First-principles data

DFT-r2SCAN gives TiSb3P in Pm (under uniaxial strain of +1% in the [010] direction) an electronic density of states near the Fermi level (within about 0.2 eV) of 0.596 states/eV per atom, an E_strained − E_unstrained of 0.812 meV/atom and a uniaxial stress σ (positive in tension) of 0.812 GPa. DFT-HSE06 predicts that AgZrHf in P4/nmm has an electronic density of states near the Fermi level (within about 0.2 eV) of 0.792 states/eV per atom. DFT-PBEsol predicts that Ta6VTi in P4/mmm has an electronic density of states near the Fermi level (within about 0.2 eV) of 1.592 states/eV per atom, an arithmetic mean of the Voigt and Reuss shear moduli of 53.11 GPa, a polycrystalline Young's modulus (Hill) of 145.8 GPa, a C11 of 268.2 GPa, a C12 of 150.0 GPa and a C13 of 155.9 GPa. BEEF-vdW predicts that TiWS2Se2 in P-6m2 has an electronic density of states near the Fermi level (within about 0.2 eV) of 0.156 states/eV per atom.